First-principles data

Q: What does DFT-r2SCAN give for RbLiScF5 [C2/c]?
A: The CBM effective mass is 5.00 m_e.

Task: estimate the r2SCAN+rVV10 result for Sr3Y2UP6 [C2/m, No. 12].
Answer: rms vibrational amplitude of strontium along a single axis at T = 298 K 0.086 Å, rms vibrational amplitude of yttrium along a single axis at T = 298 K 0.078 Å, rms vibrational amplitude of uranium along a single axis at T = 298 K 0.066 Å and rms vibrational amplitude of phosphorus along a single axis at T = 298 K 0.083 Å

Q: What does r2SCAN+rVV10 give for TaSe(0001) [R-3m, No. 166] (Se termination above Ta)?
A: The specific surface energy is 0.20 J/m^2.

Task: estimate the r2SCAN+rVV10 result for C8H15Cl3HgN2 [Cc, No. 9].
Answer: elastic constant C11 27.3 GPa, elastic constant C12 7.1 GPa, elastic constant C13 7.3 GPa, elastic constant C22 15.6 GPa, elastic constant C23 6.2 GPa and elastic constant C33 20.7 GPa

Task: estimate the PET-OMat-S (machine-learned potential) result for HfTi5Ge4 [P4/m, No. 83].
Answer: formation enthalpy -0.65 eV per atom

Q: What does r2SCAN+rVV10 with HSE06 band edges give for the point defect V_H in C8H14ClGaN6S2 [P-1, No. 2] (Wyck. 2i, x/a = 0.22, y/b = 0.23, z/c = 0.76)?
A: The unpaired electron number in the q = +1 state is 0.00, the unpaired electron number in the q = 0 state is 1 and the unpaired electron number in the q = -1 state is 0.00.

Task: estimate the DFT-r2SCAN result for Li2PaCl6 [P42/mnm].
Answer: net spin moment 0.11 Bohr magnetons per atom

Q: What does MS-PBEl give for NbRh3Cd2 [P4/mmm, No. 123]?
A: The atomic volume is 16.3 Å³/atom.